First-principles data

## Cmc2₁ disilicon dinitride oxide (010)/phosphorene interface, which rearranged
r²SCAN+rVV10 results
remark: this method missed its lab check
out-of-plane static permittivity of the film's bulk crystal: 6.12
electronic contribution to the film material's bulk dielectric constant along the normal: 3.27

## Fm-3m HfO2(111), distorted by relaxation, on monolayer InSe
r²SCAN+rVV10 results
remark: this method missed its lab check
out-of-plane static permittivity of the film's bulk crystal: 31.9
electronic contribution to the film material's bulk dielectric constant along the normal: 4.93